1. AgNi₂AuO₄ (#187): r2SCAN+U number of 2p electrons per oxygen atom in filled states 5.0, oxygen 2p band centre (filled states only, Fermi level at zero) -4.07 eV
2. In₂Al₂N₃As (#8): BEEF-vdW enthalpy of formation -0.30 eV per atom
3. LaIn₂Bi₂ (#63): r2SCAN+rVV10 width of the energy range where the principal components of Re ε differ in sign 0.00 eV, mean ε2 over 800–2500 nm (interband only, no Drude term) 53
4. BiAlS₃ (#8): DFT-HSE06 calculated minimum direct band gap 3.02 eV, calculated band gap in the presence of spin-orbit coupling 2.06 eV